Y4AuBiSe2 (P2/m) by r2SCAN+rVV10 → cell volume (8 atoms) 208.7 Å³
epsilon-InSe (P-6m2) by r2SCAN+D3(BJ) → cell volume (8 atoms) 236.5 Å³
FeIr3 (Pm-3m) by HISS (remark: not the ground state; doubtful) → cell volume (4 atoms) 52.05 Å³
ZnCd3Te4 (P-43m) by DFT (PBEsol) → cell volume (8 atoms) 258.0 Å³